DFT results

1. RbNaTeI6 (P312): PET-MAD-S 1.6 (machine-learned potential) (remark: doubtful: it relaxed to a cell whose proportions differ from the given one's by over 8%) frequency of the lowest Γ-point optical mode (negative values denote imaginary frequencies) 14.90 cm-1
2. SrVF6 (Fm-3m, No. 225): DFT (r2SCAN) (remark: doubtful: the run may have ended in a false, metastable or unconverged electronic or spin state) frequency of the lowest Γ-point optical mode (negative values denote imaginary frequencies) -826.6 cm-1